Simulation summary

WC gives cubic zinc telluride (+0.75% shear strain between [110] and [001]) an E<sub>strain</sub> of 0.159 meV atom⁻¹ and a shearing stress (τ) of 0.241 GPa. r²SCAN gives Sr<sub>2</sub>GaZrS<sub>5</sub> [Cmc2<sub>1</sub>, #36] (remark: metallic, and in good metals electrons carry most of the heat) a K/μ of 1.89, a longitudinal elastic wave velocity (v<sub>l</sub>) of 4.71 km s⁻¹, a shear wave velocity of 2.62 km s⁻¹, a mean sound speed of 2.92 km s⁻¹, a T<sub>Debye</sub> of 305 K and an amorphous limit of the lattice thermal conductivity of 0.68 W/m-K. r2SCAN+rVV10 predicts that RbAuI<sub>2</sub>Cl<sub>2</sub> [P2<sub>1</sub>/c, #14] has an average Bader volume of Rb of 29.5 Å3, an average Bader volume of Au of 25.2 Å3, an average Bader volume of I of 45.5 Å3 and an average Bader volume of Cl of 33.5 Å3. r²SCAN predicts that LiEu2(CN2)I3 [Fd-3m] has a band gap pressure coefficient of -51.2 meV/GPa, a calculated hydrostatic deformation potential of the gap (dE_g/dlnV) of 1.94 eV, a calculated change in the smallest direct energy gap per unit volumetric strain of 1.83 eV, a log-log slope of magnetic moment versus volume of 0.01 and an inverse volume compressibility of 37.8 GPa. r²SCAN predicts that w-boron nitride [P6<sub>3</sub>mc, #186] has a B root mean square displacement (1D RMSD) at 0 K of 0.044 angstrom and a N root mean square displacement (1D RMSD) at 0 K of 0.040 angstrom. r²SCAN predicts that VFeRu [P-3m1, #164] has a real part of the dielectric function at 633 nm of 10 and an ε″(633 nm) of 32. r2SCAN+rVV10 shifted to the HSE06 gap predicts that Rb8I3BrCl4 [R-3m] has a RI at 589 nm (polarization ⊥ c) of 1.65 and an index of refraction along c at a wavelength of 589 nm of 1.66. r2SCAN+rVV10 gives Li<sub>2</sub>CeSnCl<sub>8</sub> [P-1, #2] an energy spacing of the two uppermost valence bands of 1.17 eV.